Calculated properties

ordered Si₀.₅Ge₀.₂₅Sn₀.₂₅ (Fmm2, No. 42), at 1 gigapascals / mBJ / calculated VBM–CBM gap: 0.40 eV
TiPt₂S₅Se (P3m1, No. 156), +2% (0001) biaxial strain, out-of-plane dimension fixed / HSE06+D3(BJ) / calculated VBM–CBM gap: 0.81 eV
YV₆Ge₆ (P6/mmm, No. 191) / r2SCAN meta-GGA / calculated VBM–CBM gap: 0.00 eV
Li₂ScBiTe₄ (P2/m, No. 10) / TPSSh / calculated VBM–CBM gap: 1.71 eV
Hf₂(CN₂)N₂ (P3̄m1, No. 164) / DD-r2SCANH with spin-orbit coupling / calculated VBM–CBM gap: 3.92 eV
ordered Ba₀.₅Ca₀.₅I₂ (P2/c, No. 13) / HSE06 hybrid DFT / calculated VBM–CBM gap: 4.76 eV
Ba₂LaTaO₆ (C2/m, No. 12) / MN12-SX / calculated VBM–CBM gap: 5.20 eV
Au2O3 (Fdd2) / HSE06 hybrid DFT / calculated VBM–CBM gap: 2.52 eV
Rb₂TlScBr₆ (R3̄, No. 148) / HSE06 hybrid DFT / calculated VBM–CBM gap: 3.99 eV
C₂H₆Zn (P2₁/c, No. 14), at 6 gigapascals / DFT-LDA / calculated VBM–CBM gap: 3.77 eV
Au₅Sn₂Sb₂ (C2/m, No. 12) / N12 / calculated VBM–CBM gap: 0.00 eV
beta-quartz SiO₂, +2.4% uniaxial deformation along [0001], cell otherwise fixed / HSE06 hybrid DFT / calculated VBM–CBM gap: 7.35 eV [experimental value: unstrained SiO2 (phase not stated): band gap 9.0 eV (300 K)]
CuAuGa₂Se₄ (I4̄2m, No. 121) / HSE06 hybrid DFT / calculated VBM–CBM gap: 0.43 eV
ZrSbSe (C2/m) / HSE06 with spin-orbit coupling / calculated VBM–CBM gap: 0.00 eV
TaGeAs (P4/nmm, No. 129) / DFT (PBEsol) / calculated VBM–CBM gap: 0.00 eV
Ca₂Ni₃Sn (R3̄m, No. 166) / HSE06 hybrid DFT / calculated VBM–CBM gap: 0.00 eV
TlBaTeBr (R3̄m, No. 166) / HSE06 hybrid DFT / calculated VBM–CBM gap: 2.35 eV
MgSiO₃ (Fddd, No. 70) / DD-RSH-CAM / calculated VBM–CBM gap: 9.74 eV [experimental value: MgSiO3 (enstatite, Pbca): band gap 8.8 eV (300 K, normal-incidence specular reflectance)]
BaHf₄N₆ (P2₁/m, No. 11) / HSE06 hybrid DFT / calculated VBM–CBM gap: 2.80 eV
BaSrCrO₄(110) surface (P2₁/m, No. 11), t_film = 8.0 Å / HSEsol / calculated VBM–CBM gap: 2.78 eV
CsTlCu₂Br₃Cl (P1, No. 1) / DFT-LDA / calculated VBM–CBM gap: 2.47 eV
SnC₅ONH₄SCl (P1̄, No. 2) / HSE06 hybrid DFT / calculated VBM–CBM gap: 3.33 eV
NaBaVF₆ (P312, No. 149) / sX-LDA / calculated VBM–CBM gap: 5.18 eV
Y₂VO₅ (C2/c, No. 15) / HSE06 hybrid DFT / calculated VBM–CBM gap: 2.78 eV